DFT results

DFT-r2SCAN gives Y2O2(CN2) [P-3m1] a me* of 0.82 m₀.